{"compound": "Sr3NiN2O", "space_group": "P4/mmm, tetragonal", "method": "SevenNet-l3i5 (machine-learned potential)", "remark": "not the ground state", "shear modulus (VRH average) [GPa]": 37.35, "E_VRH [GPa]": 95.43, "elastic stiffness constant C11 [GPa]": 115.7, "elastic stiffness constant C12 [GPa]": 45.93, "elastic stiffness constant C13 [GPa]": 39.89, "elastic stiffness constant C33 [GPa]": 166.0}
{"compound": "Nb2Ni3Si", "space_group": "R-3m, rhombohedral", "method": "r²SCAN", "local magnetic moment on Nb [Bohr magnetons]": 0.51, "local magnetic moment on Ni [Bohr magnetons]": 0.54}
{"compound": "P4/mmm TiAl(110) on P63/mmc LaSeF(10-10)", "method": "r²SCAN+rVV10 with HSE06 band edges", "remark": "this method failed a lab check: a barrier's change between two metals on one substrate", "electron barrier height [eV]": 0.60, "hole barrier height [eV]": 1.85}
{"compound": "I4/mcm Ta5Ge3(110) on Fm-3m ZrO2(110)", "method": "r²SCAN+rVV10", "remark": "this method failed a lab check: work of separation", "work of separation (WoS) [J/m2]": 2.64}
{"compound": "P6/mmm HfB2(11-20) on P-1 CaGe2O5(100)", "method": "r²SCAN+rVV10", "remark": "this method failed a lab check: work of separation", "work of separation (WoS) [J/m2]": 2.26}
{"compound": "In6NP2As3", "space_group": "P3m1", "system": "+2% biaxial strain in the (0001) plane, other dimensions held", "method": "PET-OMAD-S (machine-learned potential)", "lowest ω_opt(Γ) (< 0 if imaginary) [cm^-1]": 28.37}
{"compound": "Sr2RuSbO6", "space_group": "P2_1/c, monoclinic", "method": "r²SCAN", "bulk modulus [GPa]": 167}
{"compound": "Pt2BiTe", "space_group": "P-3m1, trigonal", "method": "r²SCAN+rVV10", "DOS at E_F [per eV per atom]": 0.47}